Simulation summary

## CuNi2O3 (space group P-3m1)
DFT (PBE) results
unit cell volume: 56.29 Å³
number of atoms in the cell: 6

## MnV2As2O10 (space group Fdd2)
PBE+U results
cell volume V: 1463 Å³
number of formula units Z: 8

## Ga2Pd7Pt2 (space group Imm2, No. 44)
r2SCAN meta-GGA results
cell volume V: 333.3 Å³
number of atoms in the cell: 22

## InP (space group P-6m2, No. 187)
DFT (PBEsol) results
cell volume V: 42.04 Å³
number of formula units Z: 1
volume per atom: 21.02 Å³

## cubic perovskite O3SrTi
RPBE results
unit-cell volume (Z = 1): 62.81 Å³

## CrGe2V (space group C2/m, No. 12)
r2SCAN meta-GGA results
unit-cell volume: 249.4 Å³
number of formula units Z: 4
volume per atom: 15.59 Å³

## Ba2BiO6Sn (space group Fm-3m, No. 225)
DFT (PBEsol) results
volume of the unit cell (Z = 4): 612.3 Å³

## I2Sn (space group P-3m1, No. 164)
SevenNet-l3i5+D3(BJ) (machine-learned potential) results
unit cell volume: 120.6 Å³
number of atoms in the cell: 3

## O4RbTaTl2 (space group Cm, No. 8)
SevenNet-l3i5 (machine-learned potential) results
unit cell volume: 382.7 Å³
number of formula units Z: 2
volume per atom: 23.92 Å³

## Mg2Na2SeSi (space group Pmm2, No. 25)
PW91 results
unit cell volume (6 atoms): 168.7 Å³

## VCr3Si4 (space group R3)
PW91 results
volume of the unit cell (hexagonal axes, Z = 3): 299.2 Å³

## GeNa2Rh2Se6 (space group C2/m, No. 12)
r2SCAN meta-GGA results
unit cell volume: 493.7 Å³
number of formula units Z: 2

## AlGaO3 (space group R3c, No. 161)
DFT (PBE) results
unit-cell volume (hexagonal axes): 281.6 Å³
number of atoms in the cell: 30

## Au2Cd2HgI12Mg2 (space group P2_1/m, No. 11)
r2SCAN meta-GGA results
unit cell volume: 1458 Å³
number of atoms in the cell: 38

## Al3Ir2Th (space group P6/mmm, No. 191)
r2SCAN meta-GGA results
unit-cell volume (Z = 1): 106.4 Å³

## Ag7Au2 (space group C2/m, No. 12)
PET-OMat-S (machine-learned potential) results
volume of the unit cell (Z = 2): 321.2 Å³

## Y2CuIr (space group P4/mmm)
PET-OMAD-S (machine-learned potential) results
cell volume: 78.41 Å³
number of formula units Z: 1

## Ca2RuZn6 (space group P-3m1)
SevenNet-l3i5 (machine-learned potential) results
unit cell volume (9 atoms): 166.7 Å³

## Sn2GeSe6 (space group C2/m)
PBE+D3(BJ) results
unit cell volume: 442.9 Å³
number of atoms in the cell: 18

## CuTi35N36 (space group P4/mmm)
r2SCAN meta-GGA results
volume of the unit cell: 682.6 Å³
number of atoms in the cell: 72
volume per atom: 9.480 Å³

## CdHgSSe (space group Pmm2)
DFT (PBEsol) results
unit cell volume: 107.1 Å³
number of atoms in the cell: 4

## CdNa3 (space group Fm-3m, No. 225)
DFT-LDA results
conventional cell volume (Z = 4): 401.6 Å³

## AuKSe2 (space group P4/mbm, No. 127)
HSE06 hybrid DFT results
unit-cell volume: 229.6 Å³
number of formula units Z: 2

## orthorhombic inverse perovskite OSiSr3
r2SCAN+rVV10 results
unit-cell volume (20 atoms): 506.6 Å³

## Zr2GeSiO8 (space group Cmm2)
DFT (PBEsol) results
unit cell volume: 254.2 Å³
number of atoms in the cell: 24

## Ag3In3SbSn (space group Pm, No. 6)
DFT (PBE) results
unit cell volume (Z = 1): 198.3 Å³

## polar orthorhombic HfO2 (space group Pca2_1, No. 29)
DFT-LDA results
cell volume V: 128.9 Å³
number of atoms in the cell: 12

## TiTaW2 (space group P-3m1)
PET-OMAD-S (machine-learned potential) results
unit-cell volume: 193.5 Å³
number of formula units Z: 3

## InNaO2 (space group I-42d, No. 122)
DFT (PBEsol) results
remark: doubtful: it relaxed to a cell whose proportions differ from the given one's by over 8%
volume of the unit cell (Z = 4): 251.7 Å³

## KNbO3 (space group R-3, No. 148)
PET-OMat-S (machine-learned potential) results
unit-cell volume (hexagonal axes, 30 atoms): 479.6 Å³
volume per atom: 15.99 Å³

## Li4IrH5 (space group I4/m)
r2SCAN meta-GGA results
cell volume V (20 atoms): 161.8 Å³
volume per atom: 8.090 Å³

## Ce3NaO8Rb4 (space group R-3m, No. 166)
r2SCAN+U results
volume of the unit cell (hexagonal axes, Z = 3): 869.8 Å³
volume per atom: 18.12 Å³